{"formula": "NiAs-type MgTe", "sg": "P6_3/mmc, No. 194", "xc": "DFT-PBEsol", "cell volume V (Z = 2) [Å³]": 103.1}
{"formula": "Zn8CrSn3O2N10", "sg": "Pc, No. 7", "xc": "DFT-r2SCAN", "unit-cell volume [Å³]": 601.4, "number of atoms in the cell": 48, "volume per atom [Å³]": 12.53}